DFT results

LaAgOS (P4/nmm)
functional: DFT-r2SCAN
single-crystal elastic constant C11: 158 GPa
single-crystal elastic constant C12: 54.8 GPa
single-crystal elastic constant C13: 53.7 GPa
single-crystal elastic constant C33: 96.2 GPa
single-crystal elastic constant C44: 31.9 GPa
single-crystal elastic constant C66: 49.2 GPa

Ba2 Ca1 Sr1 (F-43m), (110) slab, 9.9 Å film
functional: r2SCAN+SOC
work function Φ: 2.51 eV

CsMnFeCl6 (P-31m)
functional: DFT-r2SCAN
remark: doubtful: the run may have ended in a false, metastable or unconverged electronic or spin state
magnetic moment: 1.02 Bohr magnetons per atom

Al5 Au6 Mg1 (Cmmm)
functional: DFT-r2SCAN
real part of the dielectric function at 633 nm: -31
ε″(633 nm): 21

Ag3HfBr2F6 (C2/m)
functional: DFT-r2SCAN
number of 4d electrons per silver atom in filled states: 9.8
DOS-weighted average of E − E_F over occupied Ag 4d states: -2.18 eV
number of 5d electrons per hafnium atom in filled states: 1.4
DOS-weighted average of E − E_F over occupied Hf 5d states: -4.85 eV
number of 4p electrons per bromine atom in filled states: 5.4
DOS-weighted average of E − E_F over occupied Br 4p states: -2.37 eV

Pt8 Y1 (I4/mmm)
functional: DFT-r2SCAN
unscreened Drude ħω_p: 5.59 eV
lowest principal unscreened plasma frequency: 5.53 eV
lowest plasmon energy: 23.81 eV
plasmonic quality factor −ε_1/ε_2 at 633 nm: 0.64
absorptance averaged over the solar spectrum in the opaque limit: 30 %
fraction of daylight transmitted by a 10-nm-thick film: 25 %

C20H18N8NiS4 (P-1)
functional: r2SCAN+rVV10
atomic volume: 11.1 A^3/atom

Cs1 I6 Ta1 (C2/c)
functional: DFT-HSE06
calculated band gap: 1.65 eV

C11H12Cl2 (P-1)
functional: r2SCAN+rVV10
modulus of rigidity: 6.0 GPa
Young's modulus: 14.8 GPa
Poisson's ratio ν: 0.24
mass density: 1.41 g/cc
bulk modulus (K): 9.1 GPa
universal anisotropy index (5G_V/G_R + K_V/K_R − 6): 1.3

filled skutterudite EuRu4P12
functional: DFT-r2SCAN
single-crystal elastic constant C11: 298 GPa
single-crystal elastic constant C12: 106 GPa
single-crystal elastic constant C44: 112 GPa

C1 Hf6 O1 (C2/m)
functional: DFT-r2SCAN
bulk modulus K: 152 GPa

Cs1 Se4 Tl2 V1 (I-42m)
functional: r2SCAN+rVV10
ab-plane effective electron mass: 1.6 mₑ
c-axis electron effective mass: 9.4 mₑ